r2SCAN+rVV10 predicts that Sb3As2 (R-3m) (remark: metallic, and in good metals electrons carry most of the heat) has a ratio of bulk to shear moduli (K/G) of 2.15, a longitudinal sound velocity of 4.16 km s⁻¹, a shear sound velocity of 2.23 km s⁻¹, a mean acoustic wave velocity of 2.49 km s⁻¹, a ΘD of 253 K and a minimum lattice contribution to the thermal conductivity of 0.56 W/m-K.

r2SCAN+rVV10 predicts that Y5BTe4 (I4) (remark: metallic, and in good metals electrons carry most of the heat) has a ratio of bulk to shear moduli (K/G) of 1.68, a longitudinal sound velocity of 4.39 km s⁻¹, a shear sound velocity of 2.53 km s⁻¹, a mean acoustic wave velocity of 2.81 km s⁻¹, a ΘD of 277 K and a minimum lattice contribution to the thermal conductivity of 0.58 W/m-K.

r2SCAN meta-GGA predicts that intermetallic HoMg (Pm-3m) (remark: metallic, and in good metals electrons carry most of the heat) has a ratio of bulk to shear moduli (K/G) of 1.91, a longitudinal sound velocity of 3.62 km s⁻¹, a shear sound velocity of 2.01 km s⁻¹, a mean acoustic wave velocity of 2.24 km s⁻¹, a ΘD of 222 K and a minimum lattice contribution to the thermal conductivity of 0.47 W/m-K.

r2SCAN meta-GGA predicts that the neodymium platinum silicide NdPt2Si2 (P4/nmm) (remark: metallic, and in good metals electrons carry most of the heat) has a ratio of bulk to shear moduli (K/G) of 2.89, a longitudinal sound velocity of 4.62 km s⁻¹, a shear sound velocity of 2.25 km s⁻¹, a mean acoustic wave velocity of 2.52 km s⁻¹, a ΘD of 288 K and a minimum lattice contribution to the thermal conductivity of 0.74 W/m-K.

r2SCAN meta-GGA predicts that the barium zinc tin germanide Ba2Zn3SnGe4 (P-4m2) (remark: metallic, and in good metals electrons carry most of the heat) has a ratio of bulk to shear moduli (K/G) of 2.06, a longitudinal sound velocity of 3.81 km s⁻¹, a shear sound velocity of 2.07 km s⁻¹, a mean acoustic wave velocity of 2.31 km s⁻¹, a ΘD of 241 K and a minimum lattice contribution to the thermal conductivity of 0.54 W/m-K.

r2SCAN meta-GGA gives the manganese iron sulfide MnFe3S4 (P-43m) a ratio of bulk to shear moduli (K/G) of 1.67, a longitudinal sound velocity of 4.24 km s⁻¹, a shear sound velocity of 2.45 km s⁻¹, a mean acoustic wave velocity of 2.72 km s⁻¹, a ΘD of 299 K and a minimum lattice contribution to the thermal conductivity of 0.69 W/m-K.

r2SCAN meta-GGA predicts that intermetallic La2Ir4Ga3Sn (P-4m2) (remark: metallic, and in good metals electrons carry most of the heat) has a ratio of bulk to shear moduli (K/G) of 3.87, a longitudinal sound velocity of 4.05 km s⁻¹, a shear sound velocity of 1.77 km s⁻¹, a mean acoustic wave velocity of 2.00 km s⁻¹, a ΘD of 221 K and a minimum lattice contribution to the thermal conductivity of 0.58 W/m-K.

r2SCAN meta-GGA gives intermetallic Ba8IrPd3 (C222) (remark: metallic, and in good metals electrons carry most of the heat) a ratio of bulk to shear moduli (K/G) of 1.95, a longitudinal sound velocity of 2.29 km s⁻¹, a shear sound velocity of 1.26 km s⁻¹, a mean acoustic wave velocity of 1.41 km s⁻¹, a ΘD of 117 K and a minimum lattice contribution to the thermal conductivity of 0.21 W/m-K.

r2SCAN meta-GGA gives intermetallic CaNi5In (R-3m) (remark: metallic, and in good metals electrons carry most of the heat) a ratio of bulk to shear moduli (K/G) of 2.31, a longitudinal sound velocity of 5.18 km s⁻¹, a shear sound velocity of 2.71 km s⁻¹, a mean acoustic wave velocity of 3.04 km s⁻¹, a ΘD of 374 K and a minimum lattice contribution to the thermal conductivity of 1.0 W/m-K.

r2SCAN+rVV10 gives the silver manganese indium selenide Ag2MnInSe4 (I-4) (remark: metallic, and in good metals electrons carry most of the heat) a ratio of bulk to shear moduli (K/G) of 6.92, a longitudinal sound velocity of 3.43 km s⁻¹, a shear sound velocity of 1.19 km s⁻¹, a mean acoustic wave velocity of 1.36 km s⁻¹, a ΘD of 136 K and a minimum lattice contribution to the thermal conductivity of 0.37 W/m-K.

r2SCAN+rVV10 gives Ag2Cu(SeO3)2 (C2/m) a ratio of bulk to shear moduli (K/G) of 3.22, a longitudinal sound velocity of 3.32 km s⁻¹, a shear sound velocity of 1.55 km s⁻¹, a mean acoustic wave velocity of 1.75 km s⁻¹, a ΘD of 213 K and a minimum lattice contribution to the thermal conductivity of 0.60 W/m-K.

r2SCAN meta-GGA gives Ti3Ag (P4/nmm) (remark: metallic, and in good metals electrons carry most of the heat) a ratio of bulk to shear moduli (K/G) of 2.83, a longitudinal sound velocity of 5.21 km s⁻¹, a shear sound velocity of 2.55 km s⁻¹, a mean acoustic wave velocity of 2.87 km s⁻¹, a ΘD of 330 K and a minimum lattice contribution to the thermal conductivity of 0.86 W/m-K.

r2SCAN meta-GGA gives intermetallic Mn3Fe (P4/mmm) (remark: metallic, and in good metals electrons carry most of the heat) a ratio of bulk to shear moduli (K/G) of 1.21, a longitudinal sound velocity of 5.29 km s⁻¹, a shear sound velocity of 3.31 km s⁻¹, a mean acoustic wave velocity of 3.65 km s⁻¹, a ΘD of 454 K and a minimum lattice contribution to the thermal conductivity of 1.2 W/m-K.

r2SCAN+U gives Sr2Ni(SeO3)3 (P-1) a ratio of bulk to shear moduli (K/G) of 1.96, a longitudinal sound velocity of 4.25 km s⁻¹, a shear sound velocity of 2.34 km s⁻¹, a mean acoustic wave velocity of 2.61 km s⁻¹, a ΘD of 315 K and a minimum lattice contribution to the thermal conductivity of 0.82 W/m-K.

r2SCAN meta-GGA predicts that the yttrium rhodium platinum silicide Y2RhPt3Si4 (P-4m2) (remark: metallic, and in good metals electrons carry most of the heat) has a ratio of bulk to shear moduli (K/G) of 2.67, a longitudinal sound velocity of 5.18 km s⁻¹, a shear sound velocity of 2.59 km s⁻¹, a mean acoustic wave velocity of 2.90 km s⁻¹, a ΘD of 337 K and a minimum lattice contribution to the thermal conductivity of 0.88 W/m-K.

r2SCAN+rVV10 predicts that the tantalum vanadium selenide Ta3VSe8 (R-3m) (remark: metallic, and in good metals electrons carry most of the heat) has a ratio of bulk to shear moduli (K/G) of 1.69, a longitudinal sound velocity of 2.96 km s⁻¹, a shear sound velocity of 1.70 km s⁻¹, a mean acoustic wave velocity of 1.89 km s⁻¹, a ΘD of 199 K and a minimum lattice contribution to the thermal conductivity of 0.44 W/m-K.

r2SCAN meta-GGA predicts that intermetallic Ni4PdPt (C2/m) (remark: metallic, and in good metals electrons carry most of the heat) has a ratio of bulk to shear moduli (K/G) of 2.54, a longitudinal sound velocity of 5.12 km s⁻¹, a shear sound velocity of 2.60 km s⁻¹, a mean acoustic wave velocity of 2.91 km s⁻¹, a ΘD of 376 K and a minimum lattice contribution to the thermal conductivity of 1.1 W/m-K.

r2SCAN meta-GGA predicts that intermetallic NbV6Sn6 (P6/mmm) (remark: metallic, and in good metals electrons carry most of the heat) has a ratio of bulk to shear moduli (K/G) of 1.32, a longitudinal sound velocity of 5.37 km s⁻¹, a shear sound velocity of 3.29 km s⁻¹, a mean acoustic wave velocity of 3.63 km s⁻¹, a ΘD of 412 K and a minimum lattice contribution to the thermal conductivity of 0.96 W/m-K.

r2SCAN meta-GGA gives intermetallic La4NiIr2 (C2/m) (remark: metallic, and in good metals electrons carry most of the heat) a ratio of bulk to shear moduli (K/G) of 3.64, a longitudinal sound velocity of 2.94 km s⁻¹, a shear sound velocity of 1.32 km s⁻¹, a mean acoustic wave velocity of 1.49 km s⁻¹, a ΘD of 145 K and a minimum lattice contribution to the thermal conductivity of 0.33 W/m-K.

r2SCAN meta-GGA gives MnNi3 (P63/mmc) (remark: metallic, and in good metals electrons carry most of the heat) a ratio of bulk to shear moduli (K/G) of 2.26, a longitudinal sound velocity of 5.85 km s⁻¹, a shear sound velocity of 3.09 km s⁻¹, a mean acoustic wave velocity of 3.45 km s⁻¹, a ΘD of 459 K and a minimum lattice contribution to the thermal conductivity of 1.3 W/m-K.

r2SCAN+rVV10 gives MnPt3Se8 (R-3m) a ratio of bulk to shear moduli (K/G) of 1.95, a longitudinal sound velocity of 2.92 km s⁻¹, a shear sound velocity of 1.61 km s⁻¹, a mean acoustic wave velocity of 1.80 km s⁻¹, a ΘD of 189 K and a minimum lattice contribution to the thermal conductivity of 0.43 W/m-K.

r2SCAN meta-GGA predicts that Na5Ti2Si2O9(PO4) (P-1) has a ratio of bulk to shear moduli (K/G) of 1.82, a longitudinal sound velocity of 7.22 km s⁻¹, a shear sound velocity of 4.07 km s⁻¹, a mean acoustic wave velocity of 4.53 km s⁻¹, a ΘD of 593 K and a minimum lattice contribution to the thermal conductivity of 1.7 W/m-K.

r2SCAN meta-GGA predicts that intermetallic Pt2InSn (Pmmn) (remark: metallic, and in good metals electrons carry most of the heat) has a ratio of bulk to shear moduli (K/G) of 3.40, a longitudinal sound velocity of 3.88 km s⁻¹, a shear sound velocity of 1.78 km s⁻¹, a mean acoustic wave velocity of 2.01 km s⁻¹, a ΘD of 219 K and a minimum lattice contribution to the thermal conductivity of 0.56 W/m-K.

r2SCAN meta-GGA gives SrGe(AsO4)2 (C2/m) a ratio of bulk to shear moduli (K/G) of 1.45, a longitudinal sound velocity of 5.54 km s⁻¹, a shear sound velocity of 3.32 km s⁻¹, a mean acoustic wave velocity of 3.67 km s⁻¹, a ΘD of 464 K and a minimum lattice contribution to the thermal conductivity of 1.2 W/m-K.